| Compound | Space group | System | Functional | Mean in-plane tensile surface stress [N/m] |
|---|---|---|---|---|
| SrTiVO5 | C2/c | (110) surface, ending in O over SrV | r2SCAN meta-GGA | 1.8 |
| double perovskite La2ZnIrO6 (11-3) surface | - | outermost layer O, subsurface 3 O | r2SCAN meta-GGA | 1.9 |
| Cu2GeSeS2 | Imm2 | (010) surface, ending in Cu over S | r2SCAN meta-GGA | -0.7 |
| dhcp La (10-10) surface | - | outermost layer La, subsurface 2 La | r2SCAN meta-GGA | 0.6 |
| Ag4SiO4 (110) surface | P4_2/n, #86 | outermost layer Ag, subsurface O | r2SCAN meta-GGA | -0.8 |
| Zn4Ta2O9 | P-3c1 | (0001) surface, ending in Zn over 3 O | r2SCAN meta-GGA | -2.6 |
| FeCoSn2 (100) surface | P2/m, #10 | outermost layer half a plane of Fe, subsurface Co | r2SCAN meta-GGA | 1.4 |
| MnB4 (001) surface | Immm, #71 | outermost layer 2 B, subsurface Mn | r2SCAN meta-GGA | 6.3 |
| C11H10Cl2CuIN2S2 (100) surface | P-1, #2 | outermost layer H (out of CH), subsurface S (out of CS), C (out of CH), H (out of CH), H, C, S, C (out of CS), C, C (out of CH) and H | r2SCAN+rVV10 | 0.1 |
| Sc6Al2N (110) surface | Fm-3m, #225 | outermost layer half a plane of Sc, subsurface Sc2Al2N | r2SCAN meta-GGA | 0.9 |
| Ca3Mg2Cu2As4 (0001) surface | P-3m1, #164 | outermost layer Mg, subsurface As | r2SCAN meta-GGA | 0.7 |
| CoGeS (100) surface | P2_1/c, #14 | outermost layer S, subsurface Co | r2SCAN meta-GGA | -1.9 |